r2SCAN+rVV10 gives Y₈InSe₄ [No. 87] an energy above the convex hull of 97 meV/atom, an E_coh of 5.00 eV atom⁻¹, a DOS at the Fermi level of 0.50 per eV per atom, an unrenormalised electronic heat capacity coefficient of 15.3 mJ/(mol K²) and a D_calc of 5.36 g cm⁻³. r2SCAN gives SrPtP [No. 187] an energy above the convex hull of 16 meV/atom, an E_coh of 4.87 eV atom⁻¹, a DOS at the Fermi level of 0.39 per eV per atom, an unrenormalised electronic heat capacity coefficient of 2.73 mJ/(mol K²), a D_calc of 7.89 g cm⁻³ and a formation energy with SOC of -1.226 eV atom⁻¹. r2SCAN predicts that Hf₂MnRu [No. 123] has an energy above the convex hull of 85 meV/atom, an E_coh of 5.98 eV atom⁻¹, a DOS at the Fermi level of 0.62 per eV per atom, an unrenormalised electronic heat capacity coefficient of 5.80 mJ/(mol K²), a D_calc of 12.62 g cm⁻³ and a formation energy with SOC of -0.430 eV atom⁻¹. r2SCAN predicts that BaPd2Si2 [C2/c] has an energy above the convex hull of 0.0 meV/atom, an E_coh of 4.69 eV atom⁻¹, a DOS at the Fermi level of 0.34 per eV per atom, an unrenormalised electronic heat capacity coefficient of 4.00 mJ/(mol K²) and a D_calc of 6.24 g cm⁻³.